{"compound": "amorphous La55Zr23Lu22 oxynitride with 47% N", "method": "r²SCAN with HSE06's shift", "remark": "a learned potential made the glass", "theoretical optical band gap E_g from the Tauc plot [eV]": 2.853, "real part of the refractive index at 633 nm": 2.433}
{"compound": "amorphous hafnium zirconium oxynitride (Zr/(Hf+Zr) = 0.09, N/(N+O) = 0.46)", "method": "r²SCAN with HSE06's shift", "remark": "a learned potential made the glass", "theoretical optical band gap E_g from the Tauc plot [eV]": 3.277, "real part of the refractive index at 633 nm": 2.459}
{"compound": "amorphous B0.56Ge0.38Si0.06O1.72", "method": "r²SCAN with HSE06's shift", "remark": "a learned potential made the glass", "theoretical optical band gap E_g from the Tauc plot [eV]": 5.921, "real part of the refractive index at 633 nm": 1.524}
{"compound": "amorphous Si56Ge24Na15B5 oxide", "method": "r²SCAN with HSE06's shift", "remark": "a learned potential made the glass", "theoretical optical band gap E_g from the Tauc plot [eV]": 5.525, "real part of the refractive index at 633 nm": 1.524}
{"compound": "amorphous Hf52Si33La15 oxide", "method": "r²SCAN with HSE06's shift", "remark": "a learned potential made the glass", "theoretical optical band gap E_g from the Tauc plot [eV]": 5.842, "real part of the refractive index at 633 nm": 1.889}
{"compound": "amorphous Ge0.29Te0.71", "method": "r²SCAN with HSE06's shift", "remark": "a learned potential made the glass; this method failed a lab check: Tauc gap, between like materials", "theoretical optical band gap E_g from the Tauc plot [eV]": 0.508}
{"compound": "amorphous silicon boron aluminum oxynitride (B/(Si+B+Al) = 0.3, Al/(Si+B+Al) = 0.1, N/(N+O) = 0.17)", "method": "r²SCAN with HSE06's shift", "remark": "a learned potential made the glass", "theoretical optical band gap E_g from the Tauc plot [eV]": 5.741, "real part of the refractive index at 633 nm": 1.577}
{"compound": "amorphous silicon magnesium boron oxynitride (Mg/(Si+Mg+B) = 0.23, B/(Si+Mg+B) = 0.12, N/(N+O) = 0.22)", "method": "r²SCAN with HSE06's shift", "remark": "a learned potential made the glass", "theoretical optical band gap E_g from the Tauc plot [eV]": 5.930, "real part of the refractive index at 633 nm": 1.639}